Formula, Symmetry, Theory, Result
Al3Ho2Si2, C2/m, r2SCAN, 5d orbital population per Ho atom (occupied states) 2.5; occupied Ho 5d band centre relative to EF -2.53 eV; 3p orbital population per Al atom (occupied states) 2.0; occupied Al 3p band centre relative to EF -3.74 eV; 3p orbital population per Si atom (occupied states) 2.9; occupied Si 3p band centre relative to EF -3.62 eV
Ag3La3Y2, Immm, r2SCAN, 5d orbital population per La atom (occupied states) 2.3; occupied La 5d band centre relative to EF -1.51 eV; 4f orbital population per La atom (occupied states) 0.1; occupied La 4f band centre relative to EF -1.34 eV; 4d orbital population per Y atom (occupied states) 2.1; occupied Y 4d band centre relative to EF -0.90 eV
BrF2HgRb, P2_1/m, r2SCAN+rVV10, 4p orbital population per Rb atom (occupied states) 6.0; DOS-weighted average of E − E_VBM over occupied Rb 4p states -8.00 eV; 5d orbital population per Hg atom (occupied states) 9.9; DOS-weighted average of E − E_VBM over occupied Hg 5d states -4.45 eV; 4p orbital population per Br atom (occupied states) 5.5; DOS-weighted average of E − E_VBM over occupied Br 4p states -1.02 eV
AuPd3Sn4Y2, P-4m2, r2SCAN, 5s orbital population per Sn atom (occupied states) 1.4; occupied Sn 5s band centre relative to EF -7.99 eV; 5p orbital population per Sn atom (occupied states) 2.9; occupied Sn 5p band centre relative to EF -3.28 eV